Ge1 Ni2 Sr1 in P6_3/mmc by r2SCAN meta-GGA -> modulus of rigidity (G) 36.1 GPa, E-modulus 94.2 GPa, Poisson's ratio σ 0.31, density 6.06 g/cm^3, incompressibility K 76.0 GPa, elastic anisotropy (universal index) 2.8
C16H30Si2 in P-1 by r²SCAN+rVV10 -> effective mass of holes at an angle of 19° to [1−1−1] 3.1 m_e, effective mass of holes at an angle of 14° to [01−1] 6.1 m_e, effective mass of holes at an angle of 20° to [101] 19 m_e